* ScGe2 in Cmcm: r²SCAN width of hyperbolic range 0.00 eV, mean interband ε2 from 800 to 2500 nm 37
* manganese metasilicate in R-3, no. 148, lattice fixed to that of MnGeO$_3$: PBEsol lowest optical phonon at the zone centre (negative if imaginary) 129.2 cm⁻¹
* YSc(AsO4)2 in I-4m2, electrons: HSE06 + SOC highest power factor over relaxation time (300 K) 6.2 ×10¹⁰ W/(m K² s), highest power factor over relaxation time (600 K) 22 ×10¹⁰ W/(m K² s), highest power factor over relaxation time (900 K) 38 ×10¹⁰ W/(m K² s)
* Fr2Cu3SnF12 in R-3m: r²SCAN energy above hull 0.0 meV/atom, density 5.41 g/cm³, formation energy with spin-orbit coupling -2.411 eV/atom